Simulation summary

DFT-PBEsol gives CrGaB2O6 (R-3) (+2.25% uniaxial strain along [0001]) a mean lateral strain ε_lat of -0.448 %.

DFT-r2SCAN predicts that ZnPt2AuO6 (Cmmm) has an electronic density of states at the Fermi level N(EF) of 0.25 per eV per atom.

DFT-r2SCAN predicts that Sr2Ir3O9 (I23) has a calculated full band gap of the gapped spin channel of 0.51 eV.

DFT-r2SCAN gives Y2PdCu (P4/mmm) a σ_abs/V for a small spherical nanoparticle in water at λ = 400–700 nm of 32 μm²/μm³ and a σ_abs/V for a small spherical nanoparticle in water at λ = 700–1350 nm of 7.1 μm²/μm³.

DFT-r2SCAN predicts that CaNiZn2 (Cmcm) has a mean Bader basin volume V_Bader of Ca of 14.5 Å3, a mean Bader basin volume V_Bader of Ni of 17.6 Å3 and a mean Bader basin volume V_Bader of Zn of 19.8 Å3.

DFT-HSE06 predicts that Sc4TeS2 (Cmcm) has a calculated E_gap of 0.00 eV.

DFT-HSE06 predicts that the (01-1) surface of C8H11NO7 (P-1) (ending in H over O, half a plane of H, half a plane of H, H, NHO, H2O and H3O, from the bulk band edges) has a surface electron affinity χ of 2.57 eV.

HSE06 with spin–orbit coupling predicts that holes in fergusonite LaNbO4 (C2/c) has a Seebeck coefficient α for a doping density of 1e+18/cm³ at 600 K of 769 μV K⁻¹, a Seebeck coefficient α for a doping density of 1e+19/cm³ at 600 K of 570 μV K⁻¹, a Seebeck coefficient α for a doping density of 1e+20/cm³ at 600 K of 373 μV K⁻¹ and a Seebeck coefficient α for a doping density of 1e+21/cm³ at 600 K of 184 μV K⁻¹.

DFT-r2SCAN gives LuNiZn4 (P-6m2) a ΔEf of -0.35 eV per atom.

DFT-r2SCAN predicts that Pd3Pt2Cu4 (C2/m) has an ε″ (interband, 3 eV) of 11 and an ε″ (interband, 5 eV) of 5.1.

r2SCAN+rVV10 predicts that the 155Gd Mössbauer parameters of Sr3GdSb3 (Cc) has a Gd isomer shift relative to the SmPd3 source of 0.51 mm/s, a quadrupole coupling eQV_zz at the Gd site of -1.59 mm/s, a Vzz(Gd) of -3.62 ×10²¹ V/m² and a (Vxx − Vyy)/Vzz at the Gd site of 0.42.

DFT-r2SCAN gives HgMg5Se4Te2 (P3m1) a conduction-band effective mass of 0.17 m₀.

DFT-HSE06 predicts that scheelite-type yttrium orthoarsenate has a calculated direct band gap of 6.14 eV and a calculated Eg (with SOC) of 6.13 eV.

DFT-r2SCAN gives the (211) filled skutterudite BaPt4Ge12 surface (top layer Ge, then Pt (out of Pt2Ge2), Ge, Ge and Ge and, on the other side, top layer Ge, then PtGe2 (out of Pt2Ge2) and Ge) a mean specific surface energy of 1.06 J/m^2 and an average isotropic surface stress (positive = tensile) of -0.1 N/m.

HSE06 with spin–orbit coupling predicts that holes in Ba3SrN2F2 (Cm) (remark: The holes are so heavy that they may hop rather than move in bands, which the calculation assumes) has a Seebeck coefficient α for a doping density of 1e+18/cm³ at 600 K of 861 μV K⁻¹, a Seebeck coefficient α for a doping density of 1e+19/cm³ at 600 K of 662 μV K⁻¹, a Seebeck coefficient α for a doping density of 1e+20/cm³ at 600 K of 464 μV K⁻¹ and a Seebeck coefficient α for a doping density of 1e+21/cm³ at 600 K of 266 μV K⁻¹.

r2SCAN+rVV10 with HSE06 band edges predicts that Br_i in K8At5Br3 (R-3m) (in the growth that favours it most) has a defect formation energy ΔHD,q (q = +1, EF = EV) of -0.06 eV, a defect formation energy ΔHD,q (q = 0, EF = EV) of 1.40 eV and a defect formation energy ΔHD,q (q = -1, EF = EV) of 3.30 eV.

r2SCAN+rVV10 predicts that B1 MgO(100)/hexagonal InGaO3(11-20) has a work of separation of 1.07 J/m^2, a shortest nearest-neighbour distance across the interface of 2.19 Å and an interfacial dipole of -0.699 eV.

DFT-r2SCAN predicts that Y2AuGe3 (Fmmm) has an electronic density of states at the Fermi level N(EF) of 0.30 per eV per atom.

r2SCANh predicts that LaRhTe (F-43m) has a calculated direct band gap of 1.57 eV, a crystallographic density Dx of 8.06 g/cm³ and a formation energy with respect to competing phases of -10 meV atom⁻¹.

r2SCAN+rVV10 gives In5I5Cl (C2/m) a calculated Eg (with SOC) of 0.00 eV.

DFT-r2SCAN predicts that VNi2B4 (Immm) has an average QTAIM charge of V of 1.35 e, an average QTAIM charge of Ni of 0.25 e and an average QTAIM charge of B of -0.46 e.

DFT-r2SCAN gives MoNiP (Pnma) an ε″ (interband, 0.5 eV) of 64, an ε″ (interband, 0.75 eV) of 36, an ε″ (interband, 1 eV) of 32, an ε″ (interband, 1.25 eV) of 26, an ε″ (interband, 1.5 eV) of 24 and an ε″ (interband, 2 eV) of 21.

SevenNet-0 (machine-learned potential) gives Ga_i× in InGa3Al2P6 (C222) (24-atom cell, from the pure elements) a formation energy of 2.12 eV.

r2SCAN+rVV10 predicts that amorphous Hf57Ta37Zr6 oxide (remark: a learned potential made the glass; this method failed its lab check; its conductivities tend to be low) has an Allen–Feldman (AF) thermal conductivity at room temperature of 0.761 W/m·K and a thermal diffusivity α at room temperature of 0.318 mm²/s.

DFT-HSE06 gives Pa on Sn's site in K3PaSn2S6 (C2/m) a (+3/+2) triple donor level above the valence band of 0.46 eV, a (+3/+2) triple donor level below the conduction band of 1.60 eV, a (+2/+1) double donor level above the valence band of 1.23 eV, a (+2/+1) double donor level below the conduction band of 0.83 eV, a (+1/0) donor level above the valence band of 1.50 eV and a (+1/0) donor level below the conduction band of 0.56 eV.

DFT-r2SCAN predicts that ScHf2N2 (Immm) has an absolute value of the nuclear quadrupole coupling constant of hafnium of 1104 MHz, a position of the highest-frequency peak in the hafnium NQR spectrum of 231 MHz, a Vzz(N) of -0.86 ×10²¹ V/m², a (Vxx − Vyy)/Vzz at the N site of 0.13, an absolute value of the nuclear quadrupole coupling constant of nitrogen of 0.424 MHz and a position of the highest-frequency peak in the nitrogen NQR spectrum of 0.332 MHz.

PET-MAD-S 1.6 (machine-learned potential) predicts that Ga2AlN2As (P3m1) has a lowest optical phonon frequency at Γ (imaginary shown as negative) of 48.06 cm-1.

HSE06 with spin–orbit coupling gives an InxGa1−xP (x = 0.75)/HgxZn1−xS (x = 0.3125) heterostructure on a (110) Ge substrate a VBO (In0.75Ga0.25P relative to Hg0.3125Zn0.6875S) of 0.773 eV, a calculated band gap Eg of In0.75Ga0.25P of 1.621 eV and a calculated band gap Eg of Hg0.3125Zn0.6875S of 1.912 eV.

r2SCAN and HSE06 predicts that Rb2TcF6 (P-3m1) has a highest LO frequency of the IR-active modes of 625 cm-1.

DFT-r2SCAN gives Ag3ReCl2F6 (C2/m) a hole effective mass along the a axis of 2.2 m₀ and an effective hole mass parallel to b of 2.9 m₀.

r2SCAN+U predicts that Y5Mo2O12 (Pmn21) (at 600 K) has a lattice thermal conductivity κL in the a direction of 2.7 W/m·K, a κ_lat (b axis) of 2.5 W/m·K and a κph ∥ c of 2.2 W/m·K.

DFT-r2SCAN predicts that MnGa2 (P4/mmm) has a volume per atom of 16.3 Å^3/atom.